Simulation summary

We ran r²SCAN+rVV10 on silicon boron sodium oxide glass (Si0.51B0.27Na0.22O1.535) (remark: a learned potential made the glass) and found that its k_min(300 K) in the Cahill-Pohl model is 0.98 W/m·K, its glass-limit thermal conductivity from Cahill's formula for T ≫ Θ_D is 1.1 W/m·K, its longitudinal sound velocity is 5.22 km/s and its transverse elastic wave velocity is 3.07 km/s.

When ruarsite (RuAsS) is calculated with HSE06 + spin-orbit coupling, the Seebeck coefficient S (undoped, DOS scattering, 900 K) is 95 μV K⁻¹.

When C54 TiSi2 in Fddd is calculated with MS2, the DOS near E_F (about ±0.2 eV) is 0.351 states/eV per atom.

We ran r²SCAN with HSE06 band edges on O_i in AgAuIn2O4 in P-6m2, no. 187 (in equilibrium with the competing phases the host would decompose into) (remark: further charges may be stable) and found that its energy of defect formation with the Fermi level at the gap centre is 1.55 eV.

We ran DFT (PBEsol) on RuAlO4 in P21/c and found that its lowest zone-center optical phonon frequency (negative if imaginary) is 157.4 cm-1.

We ran DFT (r2SCAN) on Cu2SeF in C2/m, no. 12 and found that its Drude plasma frequency is 3.34 eV, its r.m.s. Fermi speed is 3.99 ×10⁵ m/s, its resistivity–mean free path product (ρλ) is 18.3 ×10⁻¹⁶ Ω m², its lowest free-carrier plasma energy is 1.42 eV, its largest principal plasma frequency is 4.22 eV and its ρλ product along the best axis is 11.5 ×10⁻¹⁶ Ω m².

We ran DFT (r2SCAN) on AlTiN2 in P4/mmm and found that its volume is 9.0 Å³ per atom.

When the Hg0.4375Zn0.5625S0.8125Se0.1875/ZnS0.25Se0.75 interface, coherently strained to (001)-oriented GaAs is calculated with HSE06 + spin-orbit coupling, the band offset CBM(ZnS0.25Se0.75) − CBM(Hg0.4375Zn0.5625S0.8125Se0.1875) is 0.973 eV, the band offset VBM(Hg0.4375Zn0.5625S0.8125Se0.1875) − VBM(ZnS0.25Se0.75) is -0.141 eV, the theoretical band gap of Hg0.4375Zn0.5625S0.8125Se0.1875 is 1.590 eV and the theoretical band gap of ZnS0.25Se0.75 is 2.423 eV.

We ran DFT (r2SCAN) on FeNi6Pt12 in R-3 and found that its Drude plasma frequency is 3.21 eV, its r.m.s. Fermi speed is 2.47 ×10⁵ m/s, its resistivity–mean free path product (ρλ) is 15.5 ×10⁻¹⁶ Ω m², its lowest free-carrier plasma energy is 3.06 eV, its largest principal plasma frequency is 3.48 eV and its ρλ product along the best axis is 15.4 ×10⁻¹⁶ Ω m².

When Cu_Zn in 8H-ZnS (2b site (1/3, 2/3, 0.12)) is calculated with r²SCAN with HSE06 band edges, the (+/0) donor level above the valence band is 0.32 eV, the (+/0) donor level below the conduction band is 3.06 eV, the (0/-) acceptor level above the valence band is 1.20 eV and the (0/-) acceptor level below the conduction band is 2.19 eV. When ZnS (phase not stated) is measured, the defect level above the valence band is 1250 meV (for Cu, acceptor). When ZnS (zinc blende, F-43m) is measured, the defect level above the valence band is 1.2 eV (for Cu, acceptor).

When the CsYMnBr6(11-20) surface in P312, no. 149 (film thickness 7.0 Å) is calculated with DFT-LDA, the surface ionization energy is 6.56 eV.

We ran r²SCAN+rVV10 on MgPuBr6 in P-31m, no. 162 and found that its effective mass of electrons is 38.00 m₀.

When TlAcI in R-3m (at 300 K) is calculated with r²SCAN+rVV10, the κ-weighted median phonon group velocity for transport along the most conductive direction is 0.97 km/s and the τ_median of heat carriers along the axis of largest κ is 27 ps.

We ran mBJ on stannite Cu2ZnSiTe4 in I-42m, no. 121 and found that its theoretical E_g^dir − E_g (mBJ) is 0.13 eV.

When LaAg2SnGe in I4mm is calculated with DFT (r2SCAN), the theoretical energy gap is 0.00 eV.

When In5Sb in P-62m, no. 189 is calculated with DFT (r2SCAN), the unscreened Drude plasma frequency ħω_p is 8.14 eV, the position of the lowest plasmon resonance is 11.62 eV, the plasmonic quality factor −ε_1/ε_2 at 633 nm is 2.0, the solar-weighted absorptance of an optically thick sample is 12 %, the visible light transmittance of a 10 nm film is 13 % and the width of the energy range where the principal components of Re ε differ in sign is 0.00 eV.

We ran r²SCAN+U on MgCrBO4 in Pnma, no. 62 and found that its occupation n_3d per Cr atom is 4.1, its mean energy of the filled chromium 3d states measured from the valence band edge is -2.03 eV, its occupation n_2p per B atom is 1.0, its mean energy of the filled boron 2p states measured from the valence band edge is -5.73 eV, its occupation n_2p per O atom is 5.1 and its mean energy of the filled oxygen 2p states measured from the valence band edge is -3.62 eV.

When Zr3TiMnRuO in F-43m (double counting: fixed, bands: pbesol, kelvin: 600) is calculated with PBEsol+DMFT at 600 K with a fixed double counting, the magnetic-ion contribution to the states at the poorer edge of the DMFT gap (0 if there is no gap or a wide band sets it) is 0.00 %.

When CdZn4Se2Te3 in R3m (+2% uniaxial strain along [1-100]) is calculated with DFT (r2SCAN), the lowest zone-center optical phonon frequency (negative if imaginary) is 25.89 cm-1.

We ran DFT (r2SCAN) on YSc2Ga4 in Immm, no. 71 and found that its Fermi-level DOS projected onto Y 4d orbitals (per eV per Y atom) is 0.67, its Fermi-level DOS projected onto Sc 3d orbitals (per eV per Sc atom) is 1.21, its Fermi-level DOS projected onto Ga 4s orbitals (per eV per Ga atom) is 0.022 and its Fermi-level DOS projected onto Ga 4p orbitals (per eV per Ga atom) is 0.22.

We ran PET-OMAD-S (machine-learned potential) on Ga substituting for Sn (site 3 of 3) in NbSn3S7Se in P3m1 (1 in 9) (remark: doubtful: it includes the strain energy of another functional's geometry) and found that its energy of substitution is 0.62 eV.

When Hg3SeTe2 in P-4m2, no. 115 is calculated with DFT (PBEsol) (remark: metallic, and in good metals electrons carry most of the heat; the lattice part leaves out scattering by electrons, so may be too high), the lowest zone-center optical phonon frequency (negative if imaginary) is 16.17 cm-1, the orientation-averaged phonon thermal conductivity at 300 K is 0.694 W/m·K, the phonon thermal conductivity perpendicular to the c-axis at 300 K is 0.752 W/m·K, the κ_L,c(300 K) is 0.577 W/m·K and the κ_l,avg (300 K, no isotope scattering) is 0.695 W/m·K.

We ran r²SCAN+rVV10 on Rb3TeBr in Pnma, no. 62 and found that its energy above hull (E_hull) is 27 meV/atom, its atomization energy per atom is 2.78 eV atom⁻¹, its theoretical density is 3.73 g/cm^3 and its ΔH_f (incl. SOC) is -1.482 eV atom⁻¹.

When Al_Ge in CaZrGeO5 in P-1, no. 2 is calculated with r²SCAN with HSE06 band edges, the number of unpaired spins in charge state +2 is 1, the number of unpaired spins in charge state +1 is 0.00, the number of unpaired spins in charge state 0 is 1 and the number of unpaired spins in charge state -1 is 0.00.

We ran DFT (r2SCAN) on CrNi3Pt in C2/m, no. 12 and found that its DOS at the Fermi level is 0.97 per eV per atom.

When C_N in CdGeN2 in I-42d, no. 122 is calculated with r²SCAN with HSE06 band edges, the full width at half maximum of the emission band at 300 K for hole capture at charge -1 is 0.37 eV.

We ran DFT (r2SCAN) on HfOs/α-Ga2O3 (0001) and found that its interfacial energy is 0.25 J m-2.

When NiAmAtO6 in P312, no. 149 is calculated with r²SCAN+U, the magnetisation μ_0M is 0.60 T and the spin polarization of the density of states at the Fermi level is 88 %.

We ran r²SCAN+rVV10 on Zn6SSe2Te3 in Pm (+3% biaxial strain in the (001) plane) and found that its theoretical minimum direct band gap is 1.400 eV.

We ran DFT (r2SCAN) on Ni15Cu4Ge in P4/mmm, no. 123 and found that its resistivity–mean free path product along the worst axis is 15.4 ×10⁻¹⁶ Ω m² and its degree of spin polarization of the current is 45 %.

We ran DFT (r2SCAN) on BaRh2O6 in P-31m, no. 162 and found that its DOS at the Fermi level is 0.14 per eV per atom.

We ran hybrid DFT (HSE06) on HfNb2 in P-62m, no. 189 (remark: doubtful: it includes the strain energy of another functional's geometry) and found that its formation energy per atom is 0.31 eV atom⁻¹.